First-principles data

1. Cs3AgHg2Cl8 (space group P-3m1): r2SCAN+rVV10 average atomic basin volume of cesium from Bader analysis 39.0 Å^3, average atomic basin volume of silver from Bader analysis 18.4 Å^3, average atomic basin volume of mercury from Bader analysis 25.1 Å^3, average atomic basin volume of chlorine from Bader analysis 33.1 Å^3
2. Mn3RhAl4 (space group P2/m): r2SCAN average atomic basin volume of manganese from Bader analysis 16.0 Å^3, average atomic basin volume of rhodium from Bader analysis 23.8 Å^3, average atomic basin volume of aluminum from Bader analysis 9.4 Å^3
3. C9H10N6O9Zn (space group P-1): r2SCAN+rVV10 average atomic basin volume of zinc from Bader analysis 9.5 Å^3, average atomic basin volume of carbon from Bader analysis 9.0 Å^3, average atomic basin volume of oxygen from Bader analysis 16.1 Å^3, average atomic basin volume of nitrogen from Bader analysis 9.8 Å^3, average atomic basin volume of hydrogen from Bader analysis 4.6 Å^3
4. MgAu2HF11 (space group P2_1/c): r2SCAN+rVV10 average atomic basin volume of magnesium from Bader analysis 4.5 Å^3, average atomic basin volume of gold from Bader analysis 14.4 Å^3, average atomic basin volume of hydrogen from Bader analysis 0.9 Å^3, average atomic basin volume of fluorine from Bader analysis 15.1 Å^3
5. YScAg (space group I4mm): r2SCAN average atomic basin volume of yttrium from Bader analysis 22.0 Å^3, average atomic basin volume of scandium from Bader analysis 17.5 Å^3, average atomic basin volume of silver from Bader analysis 31.6 Å^3
6. Ti8Ni3Ru (space group P4/mmm): r2SCAN average atomic basin volume of titanium from Bader analysis 12.4 Å^3, average atomic basin volume of nickel from Bader analysis 17.9 Å^3, average atomic basin volume of ruthenium from Bader analysis 20.7 Å^3
7. Zr2RuPd (space group P4/mmm): r2SCAN average atomic basin volume of zirconium from Bader analysis 13.8 Å^3, average atomic basin volume of ruthenium from Bader analysis 22.1 Å^3, average atomic basin volume of palladium from Bader analysis 22.1 Å^3
8. Sr2Zn2In (space group Cmmm): r2SCAN average atomic basin volume of strontium from Bader analysis 21.2 Å^3, average atomic basin volume of zinc from Bader analysis 27.1 Å^3, average atomic basin volume of indium from Bader analysis 43.7 Å^3
9. lukechangite-(Ce) (Na3Ce2(CO3)4F): r2SCAN+U average atomic basin volume of sodium from Bader analysis 8.6 Å^3, average atomic basin volume of cerium from Bader analysis 16.6 Å^3, average atomic basin volume of carbon from Bader analysis 3.0 Å^3, average atomic basin volume of oxygen from Bader analysis 13.9 Å^3, average atomic basin volume of fluorine from Bader analysis 14.7 Å^3
10. CuPtRhS4 (space group Imma): r2SCAN average atomic basin volume of copper from Bader analysis 14.4 Å^3, average atomic basin volume of platinum from Bader analysis 15.6 Å^3, average atomic basin volume of rhodium from Bader analysis 13.7 Å^3, average atomic basin volume of sulfur from Bader analysis 19.3 Å^3
11. RbYW2O8 (space group C2/c): r2SCAN average atomic basin volume of rubidium from Bader analysis 22.4 Å^3, average atomic basin volume of yttrium from Bader analysis 12.3 Å^3, average atomic basin volume of tungsten from Bader analysis 9.1 Å^3, average atomic basin volume of oxygen from Bader analysis 13.4 Å^3
12. VNiRuGa (space group F-43m): r2SCAN average atomic basin volume of vanadium from Bader analysis 9.6 Å^3, average atomic basin volume of nickel from Bader analysis 12.3 Å^3, average atomic basin volume of ruthenium from Bader analysis 17.5 Å^3, average atomic basin volume of gallium from Bader analysis 11.9 Å^3
13. Sc2RuRh (space group P4/mmm): r2SCAN average atomic basin volume of scandium from Bader analysis 10.0 Å^3, average atomic basin volume of ruthenium from Bader analysis 22.6 Å^3, average atomic basin volume of rhodium from Bader analysis 22.8 Å^3
14. Ag8MnSe6 (space group Pmn2_1): r2SCAN average atomic basin volume of silver from Bader analysis 20.1 Å^3, average atomic basin volume of manganese from Bader analysis 12.8 Å^3, average atomic basin volume of selenium from Bader analysis 26.6 Å^3
15. Na4Sc3UTe8 (space group R-3m): r2SCAN+rVV10 average atomic basin volume of sodium from Bader analysis 10.0 Å^3, average atomic basin volume of scandium from Bader analysis 12.2 Å^3, average atomic basin volume of uranium from Bader analysis 23.2 Å^3, average atomic basin volume of tellurium from Bader analysis 46.7 Å^3
16. Sr4BiS2 (space group Cmcm): r2SCAN+rVV10 average atomic basin volume of strontium from Bader analysis 22.0 Å^3, average atomic basin volume of bismuth from Bader analysis 61.0 Å^3, average atomic basin volume of sulfur from Bader analysis 37.3 Å^3